r2SCAN+rVV10 run on a-Si–Ca–O–N (29 at.% Si, 13 at.% Ca, 31.9 at.% O and 26.1 at.% N) (remark: a learned potential made the glass; this method failed its lab check; its conductivities tend to be low) finished: κAF at 100 K = 0.456 W/(m K), κAF at 150 K = 0.658 W/(m K), κAF at 200 K = 0.800 W/(m K), κAF at 250 K = 0.901 W/(m K), κAF at 400 K = 1.08 W/(m K), κAF at 500 K = 1.14 W/(m K)
DFT-r2SCAN run on V₃Sn on CdTe(001) finished: interfacial energy per unit area (γ_int) = 0.75 J/m2
GFN1-xTB (tight binding) run on In5AlP4As2 in P3m1 (remark: without LO-TO splitting) finished: maximum zone-center phonon frequency (no LO-TO splitting) = 408 1/cm
r2SCAN+rVV10 run on HgVSbCl₆ in P312, 121Sb Mössbauer effect finished: antimony isomer shift referenced to InSb = -10.25 mm/s, Sb quadrupole coupling constant = -1.02 mm/s, principal EFG component Vzz at the Sb site = 2.33 ×10²¹ V/m², electric field gradient asymmetry η at the antimony nucleus = 0.00
DFT-PBEsol run on LiYbW₂O₈ in P2/c, V(O)⁰ center (site 3 of 4), 48-atom cell, chemical potentials of the pure elements (remark: doubtful) finished: E_f = 1.7 eV
DFT-r2SCAN run on Nb3W in Fm-3m finished: shear modulus μ = 37.2 GPa, Young's modulus E = 105 GPa, transverse contraction ratio = 0.42, mass density = 11.1 g/cm³, incompressibility K = 208 GPa, AU = 1.8
RPBE run on Ni₇Si₃(510) surface in C2/m (remark: on (510), next to Ni and Si) finished: ΔE‡(N₂* dissociation, RPBE) = 2.86 eV, dissociative adsorption barrier of gas-phase N₂ (RPBE) = 2.62 eV, dissociative chemisorption energy of N₂ with fragments on neighbouring sites at the RPBE level = 1.37 eV, ETS for N₂ dissociation in RPBE = 2.622 eV
DFT-PBEsol run on Hg₃S₂Se in P6₃mc finished: lowest zone-centre optic mode frequency (negative when imaginary) = 16.17 1/cm, lattice thermal conductivity (κxx + κyy + κzz)/3 at 300 K = 0.839 W/(m K), lattice contribution to the c-axis thermal conductivity at 300 K = 0.794 W/(m K), lattice thermal conductivity (κxx + κyy + κzz)/3 at 300 K with one isotope per element = 0.841 W/(m K)